{"formula": "ZrSnO3", "sg": "R-3", "xc": "MS2", "cell volume per atom [Å³ per atom]": 18.4}
{"formula": "3R-MoSeS", "case": "holes in the valence band", "xc": "HSE06 + SOC", "(S²σ/τ)_max at T = 600 K subject to abs(S) ≥ 100 μV/K [×10¹⁰ W/(m K² s)]": 10, "(S²σ/τ)_max at T = 900 K subject to abs(S) ≥ 100 μV/K [×10¹⁰ W/(m K² s)]": 23}
{"formula": "Hf4ScGaN2", "sg": "P-6m2", "xc": "HSE06 hybrid DFT", "remark": "doubtful: it includes the strain energy of another functional's geometry", "formation energy per atom [eV per atom]": -1.11}
{"formula": "Ta5RhPt4", "sg": "P4/mmm", "xc": "r2SCAN meta-GGA", "cell volume per atom [Å³ per atom]": 16.0}
{"formula": "Ce2GeCl2", "sg": "P-3m1", "xc": "rev-vdW-DF2", "net magnetic moment μ [μB/atom]": 0.37}
{"formula": "MgZn3S4", "sg": "P-43m", "xc": "DFT-LDA", "cell volume per atom [Å³ per atom]": 19.3}
{"formula": "CaNb3O6", "sg": "Immm", "xc": "r2SCAN meta-GGA", "linear pressure coefficient of Eg [meV/GPa]": -3.1, "calculated change in band gap per unit volumetric strain [eV]": 0.57, "calculated rate of change of the minimum vertical gap with the natural logarithm of volume [eV]": -1.33, "logarithmic derivative of the magnetic moment with respect to volume": 1.59, "incompressibility K [GPa]": 182}
{"formula": "MgGaF5", "sg": "C2221", "xc": "r2SCAN meta-GGA", "electron Fröhlich parameter αe": 3.53, "polaronic binding energy of a conduction electron [meV]": 223, "electron polaron effective mass [m_0]": 1.2, "hole–LO-phonon Fröhlich coupling αh": 16.7, "mean LO phonon frequency ωLO [meV]": 60}
{"formula": "Ta3C2", "sg": "R-3c", "xc": "r2SCAN meta-GGA", "cell volume per atom [Å³ per atom]": 12.8}
{"formula": "NaCl-type SrS", "case": "on the r2SCAN+rVV10 structure", "xc": "LC-ωPBE", "calculated minimum direct band gap [eV]": 8.99, "experiment": "smallest direct gap 4.83 eV (NaCl type, single crystal, 2 K, direct gap at X point)"}
{"formula": "Os(0001)/HfSiO4(100) interface", "xc": "r2SCAN+rVV10", "remark": "this method failed a lab check: a work of adhesion's change between two substrates", "interfacial work of separation [J m-2]": 1.24, "work of adhesion Wad (at most 2γ_metal) [J m-2]": 1.24, "contact angle θ [°]": 131}
{"formula": "Na2U2O7", "sg": "C2/m", "xc": "r2SCAN shifted to the HSE06 gap + SOC", "refractive index n (λ → ∞)": 1.95, "electronic contribution to the dielectric constant": 3.81, "optical constant n at 589 nm": 2.01, "Δn (long-wavelength limit)": 0.060, "birefringence at a wavelength of 589 nm": 0.043, "Abbe number": 21}
{"formula": "Tl2CuAuSe4", "sg": "I-4", "xc": "r2SCAN+rVV10", "Cu–Se nearest-neighbor distance [Å]": 2.39, "Au–Se nearest-neighbor distance [Å]": 2.58, "Tl–Se nearest-neighbor distance [Å]": 2.70}
{"formula": "Sc4IrAg3", "sg": "P4/mmm", "xc": "r2SCAN meta-GGA", "remark": "metallic, and in good metals electrons carry most of the heat", "K/μ": 4.03, "longitudinal acoustic velocity [km/s]": 4.25, "transverse acoustic velocity [km/s]": 1.83, "average sound velocity [km/s]": 2.07, "θD [K]": 231, "amorphous limit of the lattice thermal conductivity [W m⁻¹ K⁻¹]": 0.62}
{"formula": "P6_3/mmc V2GaC(0001) on P-3m1 PtSe2(0001)", "xc": "r2SCAN+rVV10", "interfacial work of separation [J m-2]": 2.50, "shortest interatomic distance across the interface [Å]": 2.37, "ΔΦ (film relative to the substrate) [eV]": 0.03}
{"formula": "ScSb3Te6", "sg": "R-3m", "case": "holes in the valence band", "xc": "r2SCAN + SOC", "remark": "The undoped crystal's own electrons and holes change the coefficient by 10 μV/K or more up to 10¹⁸ per cm³ at 600 K and up to 10¹⁹ at 900 K, and the second set's often at heavier doping and lower temperature too. Those values, of which some even have their sign reversed, hang on the gap, and on giving electrons and holes the same relaxation time. r2SCAN usually makes a gap too narrow. HSE06 gives these bands a gap of 0.87 eV", "thermopower at 900 K for a doping level of 1e+18 cm⁻³ [μV/K]": -8, "thermopower at 900 K for a doping level of 1e+19 cm⁻³ [μV/K]": 286, "thermopower at 900 K for a doping level of 1e+20 cm⁻³ [μV/K]": 308, "thermopower at 900 K for a doping level of 1e+21 cm⁻³ [μV/K]": 126}